Calculated properties

GFN1-xTB (tight binding) predicts that monoclinic In$_4$PAs$_3$ (Pc) has a unit cell volume of 442.6 Å³ and a number of formula units Z of 2.

LDA gives rhombohedral GaSbSTe$_2$ (R3m) a unit cell volume (hexagonal axes, 15 atoms) of 387.3 Å³ and a volume per atom of 25.82 Å³.

PET-OMat-S (machine-learned potential) predicts that MgNbN2 (R-3m) has a unit cell volume (hexagonal axes, 12 atoms) of 128.2 Å³ and a volume per atom of 10.68 Å³.

PET-OMAD-S (machine-learned potential) predicts that trigonal NaAgCdSe$_2$ (P3m1) has a unit cell volume (5 atoms) of 117.4 Å³.

GGA-PBE predicts that trigonal ordered Zn$_{0.5}$Hg$_{0.5}$S$_{0.5}$Te$_{0.5}$ (P3m1) has a unit cell volume of 112.8 Å³, a number of atoms in the cell of 4 and a volume per atom of 28.19 Å³.

PET-OMat-S+D3(BJ) (machine-learned potential) predicts that MgSnO2 (I4mm) has a unit cell volume (Z = 2) of 135.9 Å³ and a volume per atom of 16.99 Å³.

GFN1-xTB (tight binding) gives tetragonal InPb$_4$Te$_5$ (I4/mmm) a unit cell volume of 585.5 Å³ and a number of formula units Z of 2.

rVV10 gives trigonal WTa$_2$S$_5$Te (P3m1) a unit cell volume of 184.8 Å³ and a number of atoms in the cell of 9.

GGA-PBEsol predicts that K2MoO4 (Fd-3m) has a unit cell volume of 969.9 Å³ and a number of atoms in the cell of 56.

PET-OMAD-S (machine-learned potential) gives triclinic ordered Zr$_{0.25}$Ti$_{0.75}$S$_2$ (P1) a unit cell volume (12 atoms) of 215.1 Å³.

r²SCAN gives rhombohedral AlSiP (R3m) a unit cell volume (hexagonal axes) of 368.5 Å³ and a number of formula units Z of 6.

r²SCAN+rVV10 gives monoclinic K$_2$U$_2$PuSe$_6$ (C2/m) a unit cell volume (Z = 2) of 712.4 Å³.

r²SCAN predicts that MnMoN2 (Pbcm) has a unit cell volume of 160.6 Å³, a number of atoms in the cell of 16 and a volume per atom of 10.04 Å³.

r²SCAN predicts that tetragonal CsRu$_8$Si$_6$As$_2$ (P4/mmm) has a unit cell volume of 270.8 Å³ and a number of atoms in the cell of 17.

rSCAN gives cubic ordered Na$_{0.75}$Li$_{0.25}$I (Pm$\bar{3}$m) a unit cell volume (8 atoms) of 259.1 Å³.

GGA-PBEsol predicts that RaSrSTe (Cm) has a unit cell volume (32 atoms) of 1137 Å³.